Calculated properties

Zn2SeS (space group Cm) by Stillinger-Weber (force field) -> unit cell volume (24 atoms) 514.9 Å³
Cu2HPSe4 (space group P1, no. 1) by DFT-HSE06 -> unit cell volume (Z = 1) 161.1 Å³
SrSi2-type barium silicide by DFT-r2SCAN -> unit cell volume (12 atoms) 305.7 Å³
Zr4PdAu (space group P4/mmm, no. 123) by DFT-r2SCAN -> unit cell volume 123.5 Å³, number of atoms in the cell 6
K3Ag3Sb2 (space group R-3m, no. 166) by PET-MAD-S 1.6 (machine-learned potential) -> unit cell volume (hexagonal axes, Z = 3) 750.6 Å³
Sr2Zn3GaSn4 (space group P-4m2, no. 115) by DFT-r2SCAN -> unit cell volume (Z = 1) 248.6 Å³, volume per atom 24.86 Å³
MgZnCd2O4 (space group Amm2, no. 38) by SevenNet-l3i5 (machine-learned potential) -> unit cell volume 232.8 Å³, number of atoms in the cell 16
InAl4P4Sb (space group R3m, no. 160) by DFT-r2SCAN -> unit cell volume (hexagonal axes, 30 atoms) 694.7 Å³, volume per atom 23.16 Å³